Simulation summary

- cubic PuGe₃ (Pm3̄m): mBEEF (remark: not the ground state) net magnetic moment 0.00 μB/atom
- hexagonal LaCoZn (P6̄2m): DFT-r2SCAN net magnetic moment 0.00 μB/atom